Computed values

## NiCr2GeO6 (space group R3, no. 146), temperature: 300
Boltzmann equation in r2SCAN+U results
remark: without scattering by spins
average lattice thermal conductivity at 300 K (r2SCAN+U): 23.7 W/(m K)
lattice thermal conductivity along the least conductive direction at 300 K (BTE, r2SCAN+U): 23.61 W/(m K)
ratio of κph along the most conductive direction to that along the least conductive (300 K, Boltzmann equation, r²SCAN+U): 1.02

## NaCuO (space group I4/mmm, no. 139), temperature: 300
Boltzmann equation in r2SCAN+U results
average lattice thermal conductivity at 300 K (r2SCAN+U): 5.31 W/(m K)
lattice thermal conductivity along the least conductive direction at 300 K (BTE, r2SCAN+U): 5.27 W/(m K)
ratio of κph along the most conductive direction to that along the least conductive (300 K, Boltzmann equation, r²SCAN+U): 1.02
mean relative phonon linewidth at 300 K (BTE, r2SCAN+U): 1.66 %
off-diagonal share of the phonon thermal conductivity at 300 K in an r2SCAN+U BTE calculation: 4.47 %